First-principles data

We ran DFT (PBE) on ScLiSi₂O₆ pyroxene (C2/c, no. 15) and found that its total spin moment is 0.00 μB/formula unit.
When WTi₄C₅ (I4/m, no. 87) is calculated with DFT (r2SCAN), the total spin moment is 0.00 μB/formula unit.
When FePt (P4/mmm, no. 123) is calculated with DFT (PBEsol), the total spin moment is 2.86 μB/formula unit.
We ran DFT (r2SCAN) on LiGdReH6 (R3m) (remark: the magnetic order is undecided) and found that its total spin moment is 8.00 μB/formula unit.
When VSb₃Se₈ (R-3m, no. 166) is calculated with r2SCAN+rVV10, the total spin moment is 1.92 μB/formula unit.
We ran PBEsol+SOC on InNi₅ (Cmmm, no. 65) and found that its total spin moment is 1.28 μB/formula unit.
When NiPdMnFe (Pmmm, no. 47) is calculated with DFT-LDA (remark: another spin order may be lower), the total spin moment is 6.38 μB/formula unit.
When HgCs₅Cl₄ (P4/mmm, no. 123) is calculated with r2SCAN+rVV10 (remark: the magnetic order is undecided), the total spin moment is 0.00 μB/formula unit.
We ran r2SCAN+rVV10 on hexagonal tungsten bronze W₃KO₉ (P6/mmm, no. 191) and found that its total spin moment is 0.00 μB/formula unit.
When Fe₂CsSb₂ (I4/mmm, no. 139) is calculated with DFT (r2SCAN) (remark: another spin order may be lower), the total spin moment is 4.99 μB/formula unit.
We ran r2SCAN+U on Sr4MnTiO8 (Cmmm) and found that its total spin moment is 0.00 μB/formula unit.
We ran r2SCAN+U on FeCu₂SbO₆ (P1, no. 1) and found that its total spin moment is 0.00 μB/formula unit.
When ErLi2Au3 (P4/mmm) is calculated with MS-B86bl (remark: not the ground state; doubtful: the cell isn't fully relaxed), the total spin moment is 2.56 μB/formula unit.
When LiBe(SO4)F (C2) is calculated with hybrid DFT (HSE06), the total spin moment is 0.00 μB/formula unit.
When As₂Te₃ (Pnma, no. 62) is calculated with r2SCAN+rVV10, the total spin moment is 0.00 μB/formula unit.
We ran hybrid DFT (HSE06) on Ga₇InAs₈ (F-43m, no. 216) and found that its total spin moment is 0.00 μB/formula unit.
When GdRbTe₄ (P4/nbm, no. 125) is calculated with DFT (PBEsol) (remark: other calculations of this phase find no net moment), the total spin moment is 6.94 μB/formula unit.
We ran DFT (PBEsol) on Fe₃Y (R-3m, no. 166) and found that its total spin moment is 4.81 μB/formula unit.
When AcNiSn (Pnma) is calculated with DFT (r2SCAN), the total spin moment is 0.00 μB/formula unit.
We ran DFT (PBEsol) on Co₂NCl (P3m1, no. 156) (remark: doubtful; another spin order may be lower) and found that its total spin moment is 1.11 μB/formula unit.
When cubic RuSrO₃ is calculated with DFT (PBEsol) (remark: doubtful), the total spin moment is 1.53 μB/formula unit.
When Ce₃Si₂ (P4/mbm, no. 127) is calculated with DFT (r2SCAN) (remark: the magnetic order is undecided), the total spin moment is 0.00 μB/formula unit.
When InMgAgBr₆ (R3, no. 146) is calculated with optB86b-vdW, the total spin moment is 0.00 μB/formula unit.
When BaZnCO₃F₂ (P6₃/m, no. 176) is calculated with DFT (r2SCAN), the total spin moment is 0.00 μB/formula unit.
We ran DFT (PBE) on FeSr₂O₃Br (P4/nmm, no. 129) and found that its total spin moment is 0.00 μB/formula unit.
When Hf6Ge (I4/mcm) is calculated with DFT (r2SCAN), the total spin moment is 0.00 μB/formula unit.
We ran vdW-DF3-opt2 on Re₂PdO₈ (P-4, no. 81) and found that its total spin moment is 0.00 μB/formula unit.
When Co₄Ba₃Ge₄ (I-43m, no. 217) is calculated with DFT (r2SCAN), the total spin moment is 1.90 μB/formula unit.
We ran DFT (r2SCAN) on ErRbO₂ (R-3m, no. 166) (remark: 4f moments left out) and found that its total spin moment is 0.00 μB/formula unit.
We ran DFT (r2SCAN) on V₂PdS₄ (P-1, no. 2) and found that its total spin moment is 0.00 μB/formula unit.
When Cu₈Pt₁₆Lu₇Si (P4/mmm, no. 123) is calculated with DFT (r2SCAN), the total spin moment is 0.00 μB/formula unit.
When Pd₃FeMn₂ (Cmmm, no. 65) is calculated with DFT-LDA (remark: doubtful; another spin order may be lower), the total spin moment is 7.69 μB/formula unit.